DFT results

crystal  symmetry  case  experiment  theory  remark  result
PdSi3P4  I-42m  -  -  r²SCAN  -  powder d 17.5 pm/V; largest d with pump and harmonic polarised alike 23.9 pm/V; Miller ratio 0.005 pm/V
tetragonal Hf3Mn2Ni  P4/mmm  -  -  r²SCAN  -  reflectance (450 nm) 51 %; reflectance (550 nm) 47 %; reflectance (633 nm) 50 %; reflectance (650 nm) 52 %
rhombohedral RbBe2(BO3)F2  R32  -  -  r²SCAN  -  electrons per atom (filled shells, Rb 4p) 6.0; band centre from the valence band top (filled shells, Rb 4p) -7.27 eV; electrons per atom (filled shells, B 2p) 1.1; band centre from the valence band top (filled shells, B 2p) -3.98 eV; electrons per atom (filled shells, O 2p) 5.0; band centre from the valence band top (filled shells, O 2p) -2.60 eV
monoclinic Rb2K3IO6  C2/m  -  -  HSE06  -  calculated band gap 3.55 eV
rhombohedral ordered Mg0.2Cd0.8S  R3m  N_{S} defect, site 3a: 0 0 0.35  -  r2SCAN+rVV10 with HSE06 band edges  further charges may be stable  transition level above valence band (0/-1) 0.57 eV; transition level below conduction band (0/-1) 1.82 eV
tetragonal Ti6MnFe  I4/mmm  -  -  r²SCAN  metallic, and in good metals electrons carry most of the heat  bulk over shear modulus 2.26; longitudinal sound speed 6.17 km/s; transverse sound speed 3.25 km/s; mean sound speed 3.64 km/s; Debye temperature 438 K; minimum lattice thermal conductivity 1.2 W/(m K)
monoclinic Tl2Hg3S4  C2/c  -  -  r²SCAN  -  lattice constant a 11.793 Å; lattice constant b 6.730 Å; lattice constant c 13.347 Å; cell angle β 114.11 degrees
monoclinic YCuSnSe3  P2_1/m  -  -  HSE06  -  calculated band gap 1.85 eV
monoclinic LiCoPO4  C2/c  -  -  r2SCAN+U shifted to the HSE06 gap  -  refractive index at 589 nm (at 43° from c) 1.72; refractive index at 589 nm (at 44° from a) 1.73; refractive index at 589 nm (along b) 1.76
orthorhombic Na5TlO4  Pbca  -  -  r²SCAN  -  nearest neighbours (Tl–O) 2.15 Å; nearest neighbours (Na–O) 2.28 Å
tetragonal WCo2Pt  I-4m2  -  -  r²SCAN  -  formation energy -0.05 eV/atom
W3RuIr2  P4/mmm  -  -  PBEsol  -  lowest optical phonon at the zone centre (negative if imaginary) 84.61 cm⁻¹
monoclinic La3NiIn  C2/m  -  -  r²SCAN  -  calculated band gap 0.00 eV
monoclinic Ba2P2S6  P2_1/c  p-type carriers  -  r2SCAN with spin–orbit coupling  -  Seebeck coefficient at 300 K (doping 1e+18 per cm³) 670 μV/K; Seebeck coefficient at 300 K (doping 1e+19 per cm³) 472 μV/K; Seebeck coefficient at 300 K (doping 1e+20 per cm³) 282 μV/K; Seebeck coefficient at 300 K (doping 1e+21 per cm³) 121 μV/K
Sc2PBr2  P-3m1  -  -  r2SCAN+rVV10  -  mean Bader basin volume (Sc) 10.8 Å³; mean Bader basin volume (P) 27.1 Å³; mean Bader basin volume (Br) 33.7 Å³
hexagonal Ni2NbSn  P6_3/mmc  -  Ni2NbSn (AlCu2Mn type, Fm-3m): density = 9.34 g/cm³ (powder, X-ray density)  r²SCAN  -  shear modulus 65.8 GPa; Young's modulus 176 GPa; Poisson ratio 0.34; density 9.20 g/cm³; hydrostatic bulk modulus 185 GPa; universal anisotropy index 0.05
cubic Ti6Ga2O  Fm-3m  -  -  r²SCAN  -  gap slope with pressure -2.5 meV/GPa; calculated gap slope with log volume 0.37 eV; calculated least direct gap slope with log volume 0.28 eV; hydrostatic bulk modulus 146 GPa
SbSe2  C2/m  holes  -  HSE06 with spin–orbit coupling  -  Seebeck coefficient at 600 K (doping 1e+18 per cm³) 701 μV/K; Seebeck coefficient at 600 K (doping 1e+19 per cm³) 502 μV/K; Seebeck coefficient at 600 K (doping 1e+20 per cm³) 305 μV/K; Seebeck coefficient at 600 K (doping 1e+21 per cm³) 116 μV/K
monoclinic Hf3Ni3PdAs4  Pm  -  -  r²SCAN  -  states at Fermi level with spin-orbit coupling 0.12 per eV per atom
trigonal Hf2Ni3CuAl2  P3m1  under 9 GPa  -  r²SCAN  -  volume 13.6 Å³/atom
K3Ge2Nb3O13  P-62m  -  -  r²SCAN  -  electron mass (along c) 0.48 m_e
cubic Hf6Zn6N  Fd-3m  -  -  r²SCAN  -  net spin moment (with spin-orbit coupling) 1.62 μB per formula unit
Ba2Ag2S3O  Fmmm  -  -  MACE-MPA-0 (machine-learned potential)  -  elastic Debye temperature 247.7 K
orthorhombic Sr2CaGa2Ge2  Immm  -  -  r²SCAN  -  permittivity at 633 nm (ε1) 12; permittivity at 633 nm (ε2) 13
tetragonal GeS2  I-42d  biaxial ε∥ = +2.4%, (110) plane  -  HSE06  -  lowest optical phonon at the zone centre (negative if imaginary) 91.16 cm⁻¹
cubic AgI  F-43m  -  -  r2SCAN+rVV10  -  mean Bader basin volume (Ag) 25.5 Å³; mean Bader basin volume (I) 43.6 Å³
monoclinic YCuSe2  C2/m  Cu_{Y} defect  -  HSE06  further charges may be stable  transition level above valence band (-1/-2) 0.43 eV; transition level below conduction band (-1/-2) 1.54 eV
tetragonal BaSrCu  I4mm  -  -  r2SCAN+rVV10  -  formation energy 0.06 eV/atom
triclinic LaCoN3  P-1  (100) surface, 16.2 Å slab  -  r²SCAN  -  surface ionization energy 2.84 eV
trigonal ordered Mg2Si0.5Ge0.5O4  P3m1  -  -  PBEsol+D3(BJ)  doubtful: it includes the strain energy of another functional's geometry  energy of mixing from Mg2SiO4 and Mg2GeO4 in the P-3m1 structure 1.360 meV/atom
rhombohedral AlGa5N6  R3  -  -  LDA  -  mean electron effective mass 0.22 m_e
orthorhombic CuIrGeS4  Imma  Al_{Ge} defect, substitution level 1/4  -  r²SCAN  -  calculated widest gap near the Fermi level 0.803 eV; calculated gap between filled and empty levels 0.000 eV